Calculated properties

orthorhombic AlTa (Cmmm, no. 65); PET-MAD-S 1.6 (machine-learned potential); unit cell volume: 65.73 Å³; number of formula units Z: 2